hexagonal Sc₂CuAl₃ (No. 194) | r2SCAN | Vzz(Sc) 0.23 ×10²¹ V/m² | Sc quadrupolar asymmetry parameter ηQ 0.00 | Sc quadrupolar coupling magnitude 1.20 MHz | frequency of the uppermost Sc NQR line 0.257 MHz | Vzz(Cu) 1.50 ×10²¹ V/m² | Cu quadrupolar asymmetry parameter ηQ 0.00
orthorhombic ordered Ba₀.₅Ca₀.₅Ga₂ (No. 44) | r2SCAN | Vzz(Ba) 9.55 ×10²¹ V/m² | Ba quadrupolar asymmetry parameter ηQ 0.33 | Ba quadrupolar coupling magnitude 54.5 MHz | frequency of the uppermost Ba NQR line 27.7 MHz | Vzz(Ca) 0.98 ×10²¹ V/m² | Ca quadrupolar asymmetry parameter ηQ 0.17
Rb2PbRhCl8 (P-1) | r2SCAN+rVV10 | Vzz(Rb) -2.26 ×10²¹ V/m² | Rb quadrupolar asymmetry parameter ηQ 0.82 | Rb quadrupolar coupling magnitude 7.29 MHz | frequency of the uppermost Rb NQR line 4.04 MHz | Vzz(Pb) -31.4 ×10²¹ V/m² | Pb quadrupolar asymmetry parameter ηQ 0.92
orthorhombic CaLaSi₃ (No. 63) | r2SCAN | Vzz(Ca) -0.26 ×10²¹ V/m² | Ca quadrupolar asymmetry parameter ηQ 0.09 | Ca quadrupolar coupling magnitude 0.260 MHz | frequency of the uppermost Ca NQR line 0.056 MHz | Vzz(La) -2.58 ×10²¹ V/m² | La quadrupolar asymmetry parameter ηQ 0.71
orthorhombic Ba₂SrGe (No. 63) | r2SCAN+rVV10 | Vzz(Ba) 4.77 ×10²¹ V/m² | Ba quadrupolar asymmetry parameter ηQ 0.01 | Ba quadrupolar coupling magnitude 27.2 MHz | frequency of the uppermost Ba NQR line 13.6 MHz | Vzz(Sr) 9.21 ×10²¹ V/m² | Sr quadrupolar asymmetry parameter ηQ 0.12
cubic Nb₃Pt₂N (No. 213) | r2SCAN | Vzz(Nb) 5.85 ×10²¹ V/m² | Nb quadrupolar asymmetry parameter ηQ 0.62 | Nb quadrupolar coupling magnitude 45.2 MHz | frequency of the uppermost Nb NQR line 7.30 MHz | Vzz(N) 0.33 ×10²¹ V/m² | N quadrupolar asymmetry parameter ηQ 0.00
rhombohedral CaNiCuAl (No. 160) | r2SCAN | Vzz(Al) 4.55 ×10²¹ V/m² | Al quadrupolar asymmetry parameter ηQ 0.00 | Al quadrupolar coupling magnitude 16.1 MHz | frequency of the uppermost Al NQR line 4.84 MHz
hexagonal YRh₃Ge₂ (No. 194) | r2SCAN | Vzz(Y) -3.19 ×10²¹ V/m² | Y quadrupolar asymmetry parameter ηQ 0.00 | Vzz(Ge) 5.90 ×10²¹ V/m² | Ge quadrupolar asymmetry parameter ηQ 0.00 | Ge quadrupolar coupling magnitude 28.0 MHz | frequency of the uppermost Ge NQR line 4.66 MHz